Computed values

- chromium monogermanide(2 0 1) surface (P213): DFT-r2SCAN surface energy per unit area 1.1 J m-2
- TaCo4Ga3 (I4/mmm), (001) surface, ending in half a plane of Ga over 2 Co: DFT-r2SCAN surface energy per unit area 2.3 J m-2